Computed values

We ran r2SCAN meta-GGA on MgZrPd₂Cu₂Al₂ in P4̄m2, #115 and found that its energy above the convex hull is 99 meV/atom, its cohesive energy is 4.35 eV/atom, its DOS(EF) is 0.42 per eV per atom, its Sommerfeld constant without mass enhancement is 8.00 mJ/(mol K²) and its D_calc is 6.93 g/cm3.